First-principles data

compound & space group & method & result \\
\hline
α-KHoW & - & DFT (r2SCAN) & average on-site force constant of K 40 N/m; average on-site force constant of Ho 220 N/m; average on-site force constant of W 825 N/m; average on-site force constant of O 262 N/m \\
rhombohedral VW4Se10 & R3m, no. 160 & r2SCAN+rVV10 & average on-site force constant of V 222 N/m; average on-site force constant of W 367 N/m; average on-site force constant of Se 193 N/m \\
chalcopyrite In0.5Ga0.5P & - & DFT (r2SCAN) & average on-site force constant of In 148 N/m; average on-site force constant of Ga 160 N/m; average on-site force constant of P 183 N/m \\
LiCrMo2O8 & P-1 & r2SCAN+U & average on-site force constant of Li 38 N/m; average on-site force constant of Cr 350 N/m; average on-site force constant of Mo 913 N/m; average on-site force constant of O 271 N/m \\
monoclinic Ti(SeO3)2 & P21/c, no. 14 & DFT (r2SCAN) & average on-site force constant of Ti 318 N/m; average on-site force constant of Se 525 N/m; average on-site force constant of O 232 N/m \\
triclinic LiBeBO3 & P-1, no. 2 & DFT (r2SCAN) & average on-site force constant of Li 83 N/m; average on-site force constant of Be 263 N/m; average on-site force constant of B 653 N/m; average on-site force constant of O 378 N/m \\
CoPdP & P4/nmm & DFT (r2SCAN) & average on-site force constant of Co 246 N/m; average on-site force constant of Pd 96 N/m; average on-site force constant of P 218 N/m \\
monoclinic gallium orthoniobate & C2/m, no. 12 & DFT (r2SCAN) & average on-site force constant of Ga 267 N/m; average on-site force constant of Nb 597 N/m; average on-site force constant of O 247 N/m \\
orthorhombic Y4GeO8 & Pnma, no. 62 & DFT (r2SCAN) & average on-site force constant of Y 246 N/m; average on-site force constant of Ge 574 N/m; average on-site force constant of O 202 N/m \\
Ca2P2S6 & P21/c & DFT (r2SCAN) & average on-site force constant of Ca 56 N/m; average on-site force constant of P 398 N/m; average on-site force constant of S 149 N/m \\
monoclinic ZnCr2O6 & C2/m, no. 12 & r2SCAN+U & average on-site force constant of Zn 89 N/m; average on-site force constant of Cr 710 N/m; average on-site force constant of O 257 N/m \\
orthorhombic CsBiZnTe3 & Cmcm, no. 63 & r2SCAN+rVV10 & average on-site force constant of Cs 24 N/m; average on-site force constant of Bi 77 N/m; average on-site force constant of Zn 68 N/m; average on-site force constant of Te 73 N/m \\